lanthanum bismuth arsenide (La4BiAs2) [P2_1/m], neutral interstitial As, vs. pure elements, 28 atoms/cell by DFT (PBEsol) => formation energy -0.71 eV